Calculated properties

Mn<sub>3</sub>Sn (space group Fm-3m), double counting: fixed, bands: r2scan, kelvin: 600 by r²SCAN+DMFT at 600 K with a fixed double counting → magnetic-ion contribution to the states at the poorer edge of the DMFT gap (0 if there is no gap or a wide band sets it) 0.00 %, DMFT average long-lived local moment per Mn atom 3.31 μ_B
MoSi (space group P4/nmm) by r²SCAN+DMFT at 600 K with a fixed double counting → magnetic-ion contribution to the states at the poorer edge of the DMFT gap (0 if there is no gap or a wide band sets it) 0.00 %
NbFe<sub>6</sub>Al<sub>5</sub> (space group P2/m), double counting: fixed, bands: pbesol, kelvin: 300 by PBEsol+DMFT at 300 K with a fixed double counting → magnetic-ion contribution to the states at the poorer edge of the DMFT gap (0 if there is no gap or a wide band sets it) 0.00 %
Ta<sub>4</sub>MoFe (space group P4/mmm), double counting: fixed, kelvin: 600 by r²SCAN+DMFT at 600 K with a fixed double counting → magnetic-ion contribution to the states at the poorer edge of the DMFT gap (0 if there is no gap or a wide band sets it) 0.00 %
ZrFe4Si2 (space group P42/mnm), double counting: fixed, bands: r2scan, kelvin: 600 by r²SCAN+DMFT at 600 K with a fixed double counting → magnetic-ion contribution to the states at the poorer edge of the DMFT gap (0 if there is no gap or a wide band sets it) 0.00 %
CrFeAl (space group P4/nmm), double counting: fixed, kelvin: 600 by PBEsol+DMFT at 600 K with a fixed double counting → magnetic-ion contribution to the states at the poorer edge of the DMFT gap (0 if there is no gap or a wide band sets it) 0.00 %
MoMnGe (space group Pnma), double counting: fixed, bands: pbesol, kelvin: 600 by PBEsol+DMFT at 600 K with a fixed double counting → magnetic-ion contribution to the states at the poorer edge of the DMFT gap (0 if there is no gap or a wide band sets it) 0.00 %
NbMn<sub>2</sub>GaC<sub>2</sub> (space group P6<sub>3</sub>/mmc), double counting: fixed, bands: r2scan, kelvin: 600 by r²SCAN+DMFT at 600 K with a fixed double counting → magnetic-ion contribution to the states at the poorer edge of the DMFT gap (0 if there is no gap or a wide band sets it) 0.00 %